Within r²SCAN, HoPtSn (P-62m) is found to have an average linear thermal expansion coefficient at 1000 K of 11.3 10⁻⁶/K and an average linear thermal expansion coefficient at 1300 K of 11.4 10⁻⁶/K.
Within r²SCAN, B20 CoSi is found to have an average linear thermal expansion coefficient at 100 K of 3.4 10⁻⁶/K, an average linear thermal expansion coefficient at 200 K of 7.2 10⁻⁶/K, an average linear thermal expansion coefficient at room temperature of 8.7 10⁻⁶/K, an average linear thermal expansion coefficient at 400 K of 9.3 10⁻⁶/K, an average linear thermal expansion coefficient at 500 K of 9.7 10⁻⁶/K and an average linear thermal expansion coefficient at 700 K of 10.0 10⁻⁶/K. In the lab, it shows a linear thermal expansion coefficient of 11.1 10⁻⁶/K (293 to 1073 K).
Within r²SCAN, Al4HfC4 (P-3m1) is found to have an average linear thermal expansion coefficient at 100 K of 2.0 10⁻⁶/K, an average linear thermal expansion coefficient at 200 K of 4.3 10⁻⁶/K, an average linear thermal expansion coefficient at room temperature of 5.8 10⁻⁶/K, an average linear thermal expansion coefficient at 400 K of 6.7 10⁻⁶/K, an average linear thermal expansion coefficient at 500 K of 7.3 10⁻⁶/K and an average linear thermal expansion coefficient at 700 K of 7.8 10⁻⁶/K.
TeOF2 (P21) was studied in r²SCAN+rVV10, where its average linear thermal expansion coefficient at 100 K equals 18.8 10⁻⁶/K, its average linear thermal expansion coefficient at 200 K equals 22.0 10⁻⁶/K and its average linear thermal expansion coefficient at room temperature equals 23.0 10⁻⁶/K.
Within r²SCAN, Rb3P6N11 (P4132) is found to have an average linear thermal expansion coefficient at 100 K of 4.2 10⁻⁶/K, an average linear thermal expansion coefficient at 200 K of 5.3 10⁻⁶/K, an average linear thermal expansion coefficient at room temperature of 6.1 10⁻⁶/K, an average linear thermal expansion coefficient at 400 K of 6.7 10⁻⁶/K, an average linear thermal expansion coefficient at 500 K of 7.1 10⁻⁶/K and an average linear thermal expansion coefficient at 700 K of 7.7 10⁻⁶/K.
Pd5Ba (P6/mmm) was studied in r²SCAN, where its average linear thermal expansion coefficient at 1000 K equals 13.3 10⁻⁶/K and its average linear thermal expansion coefficient at 1300 K equals 13.5 10⁻⁶/K.
Within r²SCAN, zircon VLuO4 is found to have an average linear thermal expansion coefficient at 100 K of 1.6 10⁻⁶/K, an average linear thermal expansion coefficient at 200 K of 3.0 10⁻⁶/K, an average linear thermal expansion coefficient at room temperature of 3.8 10⁻⁶/K, an average linear thermal expansion coefficient at 400 K of 4.3 10⁻⁶/K, an average linear thermal expansion coefficient at 500 K of 4.6 10⁻⁶/K and an average linear thermal expansion coefficient at 700 K of 5.0 10⁻⁶/K. Experimentally, it has a linear thermal expansion coefficient of 6.34 10⁻⁶/K (zircon, 298 to 1273 K, average over axes, high-temperature XRD).
wolframite TaInO4 was studied in r²SCAN, where its average linear thermal expansion coefficient at 100 K equals 1.2 10⁻⁶/K, its average linear thermal expansion coefficient at 200 K equals 2.9 10⁻⁶/K, its average linear thermal expansion coefficient at room temperature equals 4.1 10⁻⁶/K, its average linear thermal expansion coefficient at 400 K equals 4.7 10⁻⁶/K, its average linear thermal expansion coefficient at 500 K equals 5.1 10⁻⁶/K and its average linear thermal expansion coefficient at 700 K equals 5.5 10⁻⁶/K.
Within r²SCAN+rVV10, ordered In0.25Ga0.75Sb (P-43m) is found to have an average linear thermal expansion coefficient at 100 K of 3.6 10⁻⁶/K, an average linear thermal expansion coefficient at 200 K of 5.9 10⁻⁶/K, an average linear thermal expansion coefficient at room temperature of 6.5 10⁻⁶/K, an average linear thermal expansion coefficient at 400 K of 6.7 10⁻⁶/K, an average linear thermal expansion coefficient at 500 K of 6.8 10⁻⁶/K and an average linear thermal expansion coefficient at 700 K of 6.9 10⁻⁶/K.
Within r²SCAN, TiPtSi (Pnma) is found to have an average linear thermal expansion coefficient at 1000 K of 9.4 10⁻⁶/K and an average linear thermal expansion coefficient at 1300 K of 9.5 10⁻⁶/K.
Mg2Mn(PO4)2 (P21/c) was studied in r²SCAN+U, where its average linear thermal expansion coefficient at 200 K equals 5.3 10⁻⁶/K, its average linear thermal expansion coefficient at room temperature equals 6.9 10⁻⁶/K, its average linear thermal expansion coefficient at 400 K equals 7.7 10⁻⁶/K, its average linear thermal expansion coefficient at 500 K equals 8.2 10⁻⁶/K, its average linear thermal expansion coefficient at 700 K equals 8.8 10⁻⁶/K and its average linear thermal expansion coefficient at 1000 K equals 9.1 10⁻⁶/K.
WMnO4 (P2/c) was studied in r²SCAN+U, where its average linear thermal expansion coefficient at 100 K equals 3.9 10⁻⁶/K, its average linear thermal expansion coefficient at 200 K equals 6.5 10⁻⁶/K, its average linear thermal expansion coefficient at room temperature equals 7.7 10⁻⁶/K, its average linear thermal expansion coefficient at 400 K equals 8.3 10⁻⁶/K, its average linear thermal expansion coefficient at 500 K equals 8.7 10⁻⁶/K and its average linear thermal expansion coefficient at 700 K equals 9.0 10⁻⁶/K. As measured, it has a linear thermal expansion coefficient of 7.7 10⁻⁶/K.